Computed values

TiTe3 (titanium telluride) [P4/mmm, #123]
functional: LDA
remark: another spin order may be lower
net magnetic moment: 1.88 μB/formula unit

Rb2IrN2 (rubidium iridium nitride) [P-3m1, #164]
functional: r²SCAN
total magnetic moment: 0.00 μB per formula unit

TaTiFe4 intermetallic [F-43m, #216]
functional: AM05+SOC
net magnetic moment: 5.94 μB/formula unit

Fe2Sb2O7 [C2/m]
functional: r²SCAN
remark: not the ground state
net magnetic moment: 8.18 μB/formula unit

RbRh5S8 (rubidium rhodium sulfide) [C2/m, #12]
functional: HSE
total magnetic moment per formula unit: 0.00 μB

GdYCuO4 (gadolinium yttrium copper oxide) [Cmcm, #63]
functional: HSE
remark: another spin order may be lower
total spin moment per formula unit: 6.97 μB

NbMoCo6 intermetallic [P-6m2, #187]
functional: GGA-PBE
total spin moment per formula unit: 2.03 μB

Co2PtFe4 intermetallic [I4mm, #107]
functional: GGA-PBEsol
remark: another spin order may be lower
magnetic moment per formula unit: 13.91 μB